Formula, Space group, System, Functional, Result
Sc3ZnO, C2/m, -, r²SCAN, bulk modulus B_0 83 GPa
monoclinic IrSbSe₄, C2/m, absolute temperature 300 K, r2SCAN+rVV10, median group velocity of heat-carrying phonons along the direction of lowest thermal conductivity 0.76 km s⁻¹; median relaxation time τ of the heat carriers in the most thermally resistive direction 74 ps
tetragonal intermetallic CoNi₂Cd₃, P4/mmm, -, r²SCAN, softest optical mode frequency at q = 0 (negative if unstable) 97.85 1/cm
orthorhombic C₈H₉BrO₂, Pnma, -, r2SCAN+rVV10, m*_DOS (electrons) 7.3 m_e; effective density of states in the conduction band at 300 K 4.9e+20 per cm³; energy distance from the lowest conduction band to the next 0.00 eV; hole eff. mass 2.8 m_e; hole DOS effective mass 3.4 m_e; effective density of states for holes at T = 300 K 1.6e+20 per cm³